DFT results

MnFeGa (I4mm, no. 107) | DFT (r2SCAN) | ⟨ε2^inter⟩ (800–2500 nm): 20
ordered Ag3In0.5Ga0.5 (R-3, no. 148) | DFT (r2SCAN) | electron occupation of the 4d subshell per silver atom: 9.8 | occupied Ag 4d band center relative to the Fermi level: -4.95 eV | electron occupation of the 5s subshell per indium atom: 1.4 | occupied In 5s band center relative to the Fermi level: -5.74 eV | electron occupation of the 5p subshell per indium atom: 2.6 | occupied In 5p band center relative to the Fermi level: -3.03 eV